{"formula": "monoclinic NiCu2", "sg": "C2/m, #12", "xc": "r2SCAN meta-GGA", "compression modulus [GPa]": 181}
{"formula": "K3Nb(O2)4", "sg": "I-42m", "case": "electrons", "xc": "r²SCAN+SOC", "S (600 K, doping 1e+18 cm⁻³) [μV K⁻¹]": -713, "S (600 K, doping 1e+19 cm⁻³) [μV K⁻¹]": -515, "S (600 K, doping 1e+20 cm⁻³) [μV K⁻¹]": -318, "S (600 K, doping 1e+21 cm⁻³) [μV K⁻¹]": -129}
{"formula": "hexagonal EuI2F", "sg": "P63/mmc, #194", "xc": "r²SCAN+rVV10", "volume per atom [Å³ per atom]": 29.5}
{"formula": "rhombohedral Tl(NO3)3·3H2O", "sg": "R-3, #148", "xc": "r²SCAN+rVV10", "hole effective mass in the ab plane [m₀]": 23}